Calculated properties

| Formula | Space group | Method | Remark | Result |
|---|---|---|---|---|
| HoVO4 (holmium orthovanadate) | P4/nbm, tetragonal | r2SCAN meta-GGA | - | cell volume V 137.6 Å³; number of formula units Z 2 |
| ZrNi2 | Fd-3m, cubic | r2SCAN+rVV10 | - | cell volume V (24 atoms) 327.3 Å³; volume per atom 13.64 Å³ |
| NbRu5 | Cmmm, orthorhombic | MACE-MPA-0 (machine-learned potential) | - | cell volume V 177.2 Å³; number of formula units Z 2 |
| ordered In0.5Ga0.25Al0.25As | I-42m, tetragonal | r2SCAN meta-GGA | - | cell volume V 408.2 Å³; number of atoms in the cell 16; volume per atom 25.51 Å³ |
| ScTiCu4Zn2 | P4/mmm, tetragonal | r2SCAN meta-GGA | - | cell volume V (8 atoms) 109.8 Å³; volume per atom 13.72 Å³ |
| Tb2TeSe2 | Immm, orthorhombic | r2SCAN+rVV10 | - | cell volume V (10 atoms) 319.8 Å³ |
| GdOI | P4/nmm, tetragonal | r2SCAN+rVV10 | - | cell volume V 144.5 Å³; number of formula units Z 2; volume per atom 24.08 Å³ |
| Co2BiCu2In | P3m1, trigonal | PET-OMat-S (machine-learned potential) | - | cell volume V (6 atoms) 95.15 Å³ |
| KNaAu2Te2 | Amm2, orthorhombic | HSE06 hybrid DFT | - | cell volume V 419.8 Å³; number of formula units Z 2; volume per atom 34.99 Å³ |
| LiGeSiAs3 | Cc | r2SCAN+rVV10 | - | cell volume V (Z = 4) 524.9 Å³ |
| BaMo(PO4)2 | C2/m | r2SCAN meta-GGA | - | cell volume V 341.0 Å³; number of formula units Z 2; volume per atom 14.21 Å³ |
| Ba4Mo3O10 | P21 | HSE06 hybrid DFT | - | cell volume V 520.2 Å³; number of atoms in the cell 34 |
| SnC (tin carbide) | P3m1, trigonal | PET-OMat-S (machine-learned potential) | - | cell volume V 101.2 Å³; number of formula units Z 3; volume per atom 16.87 Å³ |
| Sr4OF6 | P42/nmc, tetragonal | r2SCAN meta-GGA | - | cell volume V (22 atoms) 386.1 Å³ |
| LiNi3C | Pm-3m, cubic | DFT (PBEsol) | - | cell volume V (Z = 1) 51.04 Å³; volume per atom 10.21 Å³ |
| MnV2O7 | P312, trigonal | r2SCAN+U | - | cell volume V 142.4 Å³; number of atoms in the cell 10; volume per atom 14.24 Å³ |
| K3AuSn4 | Pmmn | r2SCAN meta-GGA | - | cell volume V (Z = 2) 594.2 Å³; volume per atom 37.14 Å³ |
| BeZn3S4 | P3m1 | PET-MAD-S 1.6+D3(BJ) (machine-learned potential) | - | cell volume V 144.2 Å³; number of formula units Z 1 |
| CuInSnSe4 | I-4, tetragonal | HSE06 hybrid DFT | - | cell volume V (14 atoms) 383.7 Å³ |
| Li3Cr2VO6 | C2/m | r2SCAN+U | - | cell volume V 211.9 Å³; number of formula units Z 2 |
| ordered Ga0.5Al0.5P | P-4m2, tetragonal | GFN1-xTB (tight binding) | - | cell volume V 175.5 Å³; number of atoms in the cell 8 |
| CuPt-ordered Ga2PAs | R3m, rhombohedral | DFT (PBEsol) | - | cell volume V (hexagonal axes) 256.2 Å³; number of formula units Z 3 |
| rutile magnesium fluoride | - | r2SCAN meta-GGA | - | cell volume V (Z = 2) 65.04 Å³; volume per atom 10.84 Å³ |
| HgGeZn2Te4 | C2/m, monoclinic | DFT (PBEsol) | - | cell volume V (Z = 2) 389.6 Å³; volume per atom 24.35 Å³ |
| Cs3KS2 | P-4m2 | BEEF-vdW | - | cell volume V 270.0 Å³; number of formula units Z 1 |
| CdZn5SSe5 | Cm, monoclinic | PET-OMAD-S (machine-learned potential) | - | cell volume V 545.1 Å³; number of formula units Z 2; volume per atom 22.71 Å³ |
| Ca2AlSi | Amm2, orthorhombic | SCAN | - | cell volume V 206.5 Å³; number of formula units Z 2; volume per atom 25.81 Å³ |
| NaSrTeI | R3m, rhombohedral | PET-OMAD-S (machine-learned potential) | - | cell volume V (hexagonal axes) 427.7 Å³; number of atoms in the cell 12 |
| Yb3Ga4Ge6 | C2/m, monoclinic | r2SCAN meta-GGA | - | cell volume V 1078 Å³; number of atoms in the cell 52 |
| Ru2Ir3Sb5Te5 | Pc, monoclinic | r2SCAN+rVV10 | - | cell volume V (Z = 2) 678.0 Å³ |
| VTaO4 | F222, orthorhombic | N12 | not the ground state | cell volume V 283.1 Å³; number of atoms in the cell 24; volume per atom 11.80 Å³ |
| cubic perovskite TlNiF3 | - | HSE06 hybrid DFT | not the ground state | cell volume V 70.15 Å³; number of formula units Z 1 |